DFT results

| Compound | Symmetry | Functional | Result |
|---|---|---|---|
| ZrSnS$_{4}$ | Cm | rev-vdW-DF2 | unit cell volume (24 atoms) 553.6 Å³ |
| Ga2PAs | Cm | PET-MAD-S 1.6 (machine-learned potential) | volume of the unit cell 516.0 Å³; number of formula units Z 6; volume per atom 21.50 Å³ |
| FrRb$_{3}$Br$_{4}$ | Cmmm | B1WC | volume of the conventional unit cell 685.8 Å³; number of formula units Z 2; volume per atom 42.86 Å³ |
| Fe$_{2}$SnGe | P2$_{1}$2$_{1}$2 | DFT-r2SCAN | unit cell volume 1482 Å³; number of formula units Z 20 |
| CsSrTaO$_{4}$ | P4/nmm | DFT-r2SCAN | volume of the unit cell (28 atoms) 463.7 Å³ |
| ScZn$_{3}$ | P6$_{3}$/mmc | DFT-PBEsol | unit-cell volume (Z = 2) 125.7 Å³ |
| lutetium manganite | Pnma | DFT-r2SCAN | volume of the conventional unit cell 218.8 Å³; number of formula units Z 4 |
| Sr2CdO2Cl2 | C2/m | DFT-r2SCAN | unit cell volume 303.8 Å³; number of atoms in the cell 14; volume per atom 21.70 Å³ |
| NbReSe$_{4}$ | Pm | HSE06+D3(BJ) | cell volume V 114.9 Å³; number of atoms in the cell 6; volume per atom 19.14 Å³ |
| Y2AlSe | Cmcm | DFT-r2SCAN | cell volume (Z = 4) 394.2 Å³ |
| ScGa$_{5}$(BO$_{3}$)$_{6}$ | C2 | DFT-r2SCAN | unit cell volume (120 atoms) 1057 Å³; volume per atom 8.810 Å³ |
| AgHf2BO6 | P-1 | DFT-r2SCAN | unit cell volume (80 atoms) 1008 Å³ |
| AlP$_{2}$ | P6/mmm | DFT-PBE | unit cell volume (Z = 1) 47.48 Å³; volume per atom 15.83 Å³ |
| Cu$_{2}$SiS$_{3}$ | Imm2 | DFT-r2SCAN | unit cell volume (Z = 2) 209.2 Å³ |
| Sr2Bi2O5 | Pnma | DFT-r2SCAN | volume of the unit cell 684.2 Å³; number of formula units Z 4 |
| Ba$_{2}$TiTaO$_{6}$ | P4/mmm | DFT-PBE | unit cell volume (10 atoms) 135.5 Å³ |
| ZnMoF$_{6}$ | R$\bar{3}$ | DFT-HSE06 | cell volume (hexagonal axes) 345.5 Å³; number of formula units Z 3 |
| VBO4 | I-4 | r²SCAN+rVV10 | unit cell volume 159.2 Å³; number of formula units Z 2 |
| In2Hf2Nb2N3 | R-3m | DFT-r2SCAN | volume of the conventional unit cell (hexagonal axes) 401.8 Å³; number of formula units Z 3 |
| C15 TiCo$_{2}$ | - | DFT-PBEsol | cell volume (24 atoms) 280.5 Å³ |
| Cs2Th(AsO4)2 | I41/amd | DFT-r2SCAN | unit cell volume 1007 Å³; number of formula units Z 4 |
| ZrGe$_{3}$ | I4/mmm | DFT-r2SCAN | volume of the unit cell 310.1 Å³; number of atoms in the cell 16 |
| In$_{4}$SnO$_{8}$ | C2/m | DFT-r2SCAN | unit-cell volume (Z = 2) 374.0 Å³ |
| Y$_{2}$VAsO$_{8}$ | I$\bar{4}$ | DFT-r2SCAN | volume of the unit cell (Z = 2) 282.2 Å³; volume per atom 11.76 Å³ |